Computed values

- Sn2CGe in P63mc, -3.6% biaxial strain in the (10-10) plane, other dimensions held: PBEsol theoretical energy band gap 0.00 eV
- V$_{x}$Ti$_{1-x}$O$_{2}$ (x = 0.75) in Pmma, random-alloy phase: HSE06 (remark: The cell didn't keep the structure that is given, since the atoms of one kind of site moved 0.11 Å together, so its values are those of a distorted form) theoretical energy band gap 1.98 eV
- PdPbSe in Pca21: MS2 theoretical energy band gap 0.00 eV
- NiAu2Zn, (110) film, about 8 Å thick: HSE06 theoretical energy band gap 0.00 eV
- Cu$_{2}$P$_{3}$O$_{9}$ in Cmcm: HSE06 theoretical energy band gap 0.10 eV
- argutite (germanium oxide): PBEsol theoretical energy band gap 1.61 eV [expt.: optical gap 5.35 eV (rutile, direct-allowed transition)]
- Ac$_{2}$CdN$_{2}$Br$_{2}$ in C2/m: r²SCAN+rVV10 theoretical energy band gap 2.87 eV
- Ti4SnC2Se in P-6m2, at 5 GPa: PBEsol+DMFT theoretical energy band gap 0.00 eV